DFT results

| compound | symmetry | system | functional | r2SCAN work of adhesion to Ru(0001) [J m⁻²] | wetting ratio with the ruthenium (0001) surface calculated using the r²SCAN meta-GGA |
|---|---|---|---|---|---|
| Hf2CdCaO6 | R-3, #148 | partner: Ru(0001) | r2SCAN | 0.77 | 0.14 |